Computed values

| Compound | Symmetry | Method | Result |
|---|---|---|---|
| HgNiPt3O8 (mercury nickel platinum oxide) | No. 166 | r²SCAN+U | cell volume V (hexagonal axes, Z = 3) 514.0 Å³; volume per atom 13.18 Å³ |
| VOF | No. 148 | MACE-MPA-0 (machine-learned potential) | cell volume V (hexagonal axes) 599.8 Å³; number of atoms in the cell 54 |